Calculated properties

r2SCAN+rVV10 shifted to the HSE06 gap gives Bi₂S₂ICl in Pmm2 a calculated E_onset − E_g of 0.30 eV, a threshold energy for direct absorption of 10 per micrometer of 2.27 eV, a direct absorption coefficient at 589 nm of 0.92 per μm and an ideal solar cell efficiency for a 0.5 μm thick absorber with direct absorption only of 17.4 %.

r²SCAN gives Au₂AgBa in R-3m a bulk modulus B_0 of 55 GPa.